| Compound | Symmetry | Case | Functional | Volume that one added Cl atom takes up [Å³] | Change of the cell's net moment with one Cl atom added [μB] |
|---|---|---|---|---|---|
| Co9Si4B2 | I-42m | chlorine interstitial defect | r2SCAN | 17.5 | 3.45 |